- NaZnVO4 [R-3], temperature: 300: Boltzmann equation in PET-MAD, on a structure that the potential relaxed and DFT didn't mean lattice thermal conductivity at 300 K by the Boltzmann equation in a learned potential 0.91 W/(m K), lattice thermal conductivity in its best direction at 300 K by the Boltzmann equation in a learned potential 0.92 W/(m K), lattice thermal conductivity in its worst direction at 300 K by the Boltzmann equation in a learned potential 0.91 W/(m K), ratio of the best direction's lattice thermal conductivity to the worst's at 300 K by the Boltzmann equation in a learned potential 1.02, mean lattice thermal conductivity with one isotope of each element at 300 K by the Boltzmann equation in a learned potential 0.91 W/(m K), mean width of the phonons, as a share of their frequency, at 300 K by the Boltzmann equation in a learned potential 6.47 %
- CaBiTe4 [P-3m1], temperature: 300: Boltzmann equation in PET-MAD, on a structure that the potential relaxed and DFT didn't mean lattice thermal conductivity at 300 K by the Boltzmann equation in a learned potential 1.34 W/(m K), lattice thermal conductivity in its best direction at 300 K by the Boltzmann equation in a learned potential 1.84 W/(m K), lattice thermal conductivity in its worst direction at 300 K by the Boltzmann equation in a learned potential 0.35 W/(m K), ratio of the best direction's lattice thermal conductivity to the worst's at 300 K by the Boltzmann equation in a learned potential 5.27, mean lattice thermal conductivity with one isotope of each element at 300 K by the Boltzmann equation in a learned potential 1.36 W/(m K), mean width of the phonons, as a share of their frequency, at 300 K by the Boltzmann equation in a learned potential 3.44 %